Simulation summary

Task: estimate the DFT-r2SCAN result for monoclinic Ga2Au2AgCu2 (C2/m).
Answer: spectral width of the indefinite-permittivity range 0.00 eV and mean imaginary part of the interband dielectric function from 800 to 2500 nm 50

Q: What does DFT-r2SCAN give for SrCuIn5 (P4/mmm)?
A: The spectral width of the indefinite-permittivity range is 0.00 eV and the mean imaginary part of the interband dielectric function from 800 to 2500 nm is 50.

Q: What does DFT-r2SCAN give for Mg3Ag4Al (I4/mmm)?
A: The spectral width of the indefinite-permittivity range is 0.00 eV and the mean imaginary part of the interband dielectric function from 800 to 2500 nm is 23.

Q: What does DFT-r2SCAN give for Pd2In3 (P-3m1)?
A: The spectral width of the indefinite-permittivity range is 0.00 eV and the mean imaginary part of the interband dielectric function from 800 to 2500 nm is 18.

Q: What does DFT-r2SCAN give for orthorhombic AlZn3Cu2 (Fddd)?
A: The spectral width of the indefinite-permittivity range is 0.00 eV and the mean imaginary part of the interband dielectric function from 800 to 2500 nm is 36.

Task: estimate the DFT-r2SCAN result for hexagonal Zr5GeBi3 (P63/mcm).
Answer: spectral width of the indefinite-permittivity range 0.00 eV and mean imaginary part of the interband dielectric function from 800 to 2500 nm 45

Q: What does DFT-r2SCAN give for monoclinic InAuBa2 (P21/m)?
A: The spectral width of the indefinite-permittivity range is 0.00 eV and the mean imaginary part of the interband dielectric function from 800 to 2500 nm is 29.

Q: What does DFT-r2SCAN give for La2Pd3Al5 (Ibam)?
A: The spectral width of the indefinite-permittivity range is 0.00 eV and the mean imaginary part of the interband dielectric function from 800 to 2500 nm is 43.